With DFT (r2SCAN), we obtain for HgAg2SiSTe3 [Cm] a unit cell volume (Z = 2) of 469.6 Å³.

Calculations on A15 Mo3Si [Pm-3n] with DFT (r2SCAN) yield a unit cell volume (Z = 2) of 117.0 Å³.

Calculations on V7Ge [Pm-3] with WC yield a unit-cell volume of 105.5 Å³ and a number of formula units Z of 1.

Calculations on AlB5N6 [P31m] with MACE-MPA-0+D3(BJ) (machine-learned potential) yield a unit cell volume (Z = 1) of 77.33 Å³.

Calculations on Ca6AsNSb2 [Fm-3m] with MACE-MPA-0 (machine-learned potential) yield a unit cell volume (Z = 4) of 1090 Å³ and a volume per atom of 27.24 Å³.

Calculations on AlSiS [R-3m] with rev-vdW-DF2 yield a volume of the unit cell (hexagonal axes, 18 atoms) of 388.9 Å³ and a volume per atom of 21.61 Å³.

With DFT (r2SCAN), we obtain for zincblende mercuric telluride a unit cell volume (8 atoms) of 284.1 Å³.

Calculations on La4Se3SF4 [Fmm2] with vdW-DF2 yield a cell volume V (Z = 4) of 1085 Å³.

With PBE+U, we obtain for TiFe3Li3O8 [R-3m] a volume of the unit cell (hexagonal axes) of 455.4 Å³, a number of formula units Z of 3 and a volume per atom of 10.12 Å³.

With DFT (PBEsol), we obtain for silver antimony sulfide [P4mm] a cell volume (Z = 1) of 84.24 Å³.

With DFT-LDA, we obtain for vacancy-ordered double perovskite cesium hexachlorotellurate [Fm-3m] a volume of the unit cell (Z = 4) of 1033 Å³.

Calculations on C16H4Cl4N4 [P-1] with HSE06+D3(BJ) yield a volume of the unit cell of 357.8 Å³ and a number of atoms in the cell of 28.